HSE06 + spin-orbit coupling run on Al0.75Ga0.25N/AlN on AlN(0001) finished: conduction band discontinuity ΔE_c (positive if higher in AlN) = 0.460 eV, calculated band gap E_g of Al0.75Ga0.25N = 5.04 eV, calculated band gap E_g of AlN = 5.64 eV
r2SCAN shifted to the HSE06 gap run on orthorhombic Ca2HfH8 in Imm2 finished: photon energy at which the direct absorption coefficient reaches 1 μm⁻¹ = 3.51 eV, calculated onset energy in excess of the band gap E_g = 0.18 eV, photon energy at which the direct absorption coefficient reaches 10 μm⁻¹ = 3.83 eV, 589 nm absorption coefficient due to k-conserving transitions = 0.00 per μm, η_max of an ideal 0.5 μm thick solar cell (direct transitions only) = 1.1 %
DFT (r2SCAN) run on m-hafnium(IV) oxide, hydrogen–oxygen defect pair (H_i–O_i) finished: (+1/−1) defect level above the top of the valence band = 1.25 eV, (−1/−3) defect level above the top of the valence band = 3.83 eV
r2SCAN+rVV10 run on non-crystalline tantalum titanium lead oxide (Ta0.5Ti0.35Pb0.15O2.1) (remark: a learned potential made the glass; this method failed its lab check; its conductivities tend to be low) finished: harmonic (Allen-Feldman) thermal conductivity at 100 K = 0.334 W m-1 K-1, harmonic (Allen-Feldman) thermal conductivity at 150 K = 0.465 W m-1 K-1, harmonic (Allen-Feldman) thermal conductivity at 200 K = 0.561 W m-1 K-1, harmonic (Allen-Feldman) thermal conductivity at 250 K = 0.632 W m-1 K-1, harmonic (Allen-Feldman) thermal conductivity at 400 K = 0.751 W m-1 K-1, harmonic (Allen-Feldman) thermal conductivity at 500 K = 0.790 W m-1 K-1
r2SCAN+rVV10 run on V2MoTe6 in C2/m finished: V–Te nearest-neighbor distance = 2.60 Å, Mo–Te nearest-neighbor distance = 2.76 Å
r2SCAN + spin-orbit coupling run on TiMnCu4Zn2 in P4/mmm finished: Cu orbital magnetic moment (spin quantization axis along c) = 0.002 μB, Cu orbital moment for magnetization along the a axis = 0.003 μB
r2SCAN+rVV10 run on tetragonal TaAs(001)/cubic Ti3AlN(110) interface finished: shortest nearest-neighbour distance across the interface = 2.49 Å, ΔΦ (TaAs relative to Ti3AlN) = 0.892 eV
r2SCAN with HSE06 band edges run on 15R-zinc monosulfide, zinc-on-sulfur antisite (Zn_S), 3a position (0, 0, 0.32), optimal growth conditions for forming this defect (remark: further charges may be stable) finished: formation energy at the VBM for charge state +2 = -0.46 eV, formation energy at the VBM for charge state +1 = 1.22 eV, formation energy at the VBM for charge state 0 = 3.14 eV, formation energy at the VBM for charge state -1 = 5.90 eV, formation energy at the VBM for charge state -2 = 9.12 eV, formation energy at the VBM for charge state -3 = 13.00 eV
DFT (LDA) run on orthorhombic ordered Ba0.75Sr0.25 in Cmmm finished: volume = 52.1 Å^3/atom
WC run on tetragonal KBrF4 (potassium tetrafluoridobromate(III)) in I4/mcm, cesium-on-potassium substitution (Cs_K), site fraction 1/4 (remark: doubtful: it includes the strain energy of another functional's geometry) finished: energy of substitution = 0.02 eV
DFT (r2SCAN) run on rhombohedral ScMoN2 in R-3m finished: logarithmic volume derivative of the magnetic moment = 4.63, inverse volume compressibility = 255 GPa
DFT (r2SCAN) run on tetragonal Ca4Cd3In in I4/mmm finished: EFG V_zz (Ca) = -0.35 ×10²¹ V/m², Ca quadrupolar asymmetry parameter η_Q = 0.94, absolute value of the nuclear quadrupole coupling constant of calcium = 0.343 MHz, highest nuclear quadrupole resonance frequency of calcium = 0.067 MHz, EFG V_zz (In) = 2.15 ×10²¹ V/m², In quadrupolar asymmetry parameter η_Q = 0.00